[HSE06 hybrid DFT] ordered CsCl0.5Br0.5 (P4/mmm): volume of the unit cell (4 atoms) = 187.2 Å³, volume per atom = 46.80 Å³